Computed values

* La₂Cu₂Ga in Immm: phonons alone in r²SCAN, at 300 K r2SCAN electron mean free path at 300 K, including any spin-orbit correction 0.9 nm, phonon-limited electrical resistivity at 300 K (r2SCAN, including any spin-orbit correction) 167.51 micro-ohm cm